Nb(110) on Ti$_3$Se$_4$(11-20) | r2SCAN+rVV10 | ideal work of separation (W$_{sep}$) 2.11 J m⁻² | shortest interatomic distance across the interface 2.53 Å | ΔΦ (Nb relative to Ti$_3$Se$_4$) 0.24 eV
Ag$_2$BaS$_2$(0001) on rhombohedral MoS$_2$(0001) | r2SCAN+rVV10 | ideal work of separation (W$_{sep}$) 0.54 J m⁻² | shortest interatomic distance across the interface 2.58 Å | potential step due to the interface dipole 0.09 eV
VB$_2$(10-11) on Ti$_3$O(10-11) | r2SCAN+rVV10 | ideal work of separation (W$_{sep}$) 3.96 J m⁻² | shortest interatomic distance across the interface 2.11 Å | ΔΦ (VB$_2$ relative to Ti$_3$O) 1.22 eV
Ti$_2$C(100) on Cu$_2$HgSiTe$_4$(001) | r2SCAN+rVV10 (remark: this method failed a lab check: work of separation) | ideal work of separation (W$_{sep}$) 1.82 J m⁻²
Cu(111)/NbB(111) interface | r2SCAN+rVV10 | separation work 3.65 J m⁻² | work of adhesion (lesser of the work of separation and twice the metal surface energy) 3.65 J m⁻² | contact angle 14 ° | equilibrium interfacial distance d$_0$ 1.68 Å
Pt(110) on TlCl(110), lattice match 2 | r2SCAN+rVV10 (remark: this method failed a lab check: work of separation) | ideal work of separation (W$_{sep}$) 1.47 J m⁻²
ScNi$_2$(111) on PtCoO$_2$(0001) | r2SCAN+rVV10 | ideal work of separation (W$_{sep}$) 6.80 J m⁻² | shortest interatomic distance across the interface 2.56 Å | ΔΦ (ScNi$_2$ relative to PtCoO$_2$) -1.46 eV
Pnma LaInO3(001) on P-4m2 AlInAs2(100) [zincblende (110)] | r2SCAN+rVV10 | ideal work of separation (W$_{sep}$) 1.99 J m⁻² | shortest interatomic distance across the interface 1.77 Å | potential step due to the interface dipole -1.48 eV